Calculated properties

Within r2SCAN+rVV10, MgTiCl$_6$ (space group R3, rhombohedral) is found to have a cell volume (hexagonal axes) of 567.4 Å³, a number of formula units Z of 3 and a volume per atom of 23.64 Å³.
Within SevenNet-0 (machine-learned potential), In$_2$GaAs$_3$ (space group Cc, monoclinic) is found to have a volume of the conventional unit cell of 661.9 Å³ and a number of atoms in the cell of 24.
W2Co3CuNi2 (space group C2) was studied in EAM (force field), where its unit cell volume (Z = 2) equals 202.9 Å³.
Ti$_7$Ni$_6$ (space group R$\bar{3}$m, rhombohedral) was studied in DFT-r2SCAN, where its volume of the unit cell (hexagonal axes, Z = 3) equals 526.9 Å³ and its volume per atom equals 13.51 Å³.
TiMoN2 (space group P-3m1) was studied in DFT-PBE, where its unit cell volume (16 atoms) equals 159.1 Å³.
ZrIrSb (space group P$\bar{4}$2m, tetragonal) was studied in DFT-HSE06, where its cell volume V equals 256.3 Å³, its number of atoms in the cell equals 12 and its volume per atom equals 21.36 Å³.
La3CuSnSe7 (space group P63) was studied in DFT-PBEsol, where its unit cell volume (Z = 2) equals 610.3 Å³.
Within AM05, HfW$_2$N$_3$ (space group P$\bar{3}$m1, trigonal) is found to have a volume of the conventional unit cell of 61.98 Å³ and a number of formula units Z of 1.
CrMoCN (space group P$\bar{6}$m2, hexagonal) was studied in DFT-r2SCAN, where its volume of the conventional unit cell (8 atoms) equals 73.36 Å³.
Sn4RuP4 (space group P1) was studied in DFT-r2SCAN, where its unit-cell volume equals 198.9 Å³, its number of atoms in the cell equals 9 and its volume per atom equals 22.10 Å³.
hexagonal V$_2$N was studied in DFT-PBEsol, where its unit cell volume equals 91.47 Å³ and its number of formula units Z equals 3.
AlIn$_5$N$_6$ (space group P31m, trigonal) was studied in SevenNet-l3i5 (machine-learned potential), where its volume of the conventional unit cell (Z = 1) equals 180.6 Å³ and its volume per atom equals 15.05 Å³.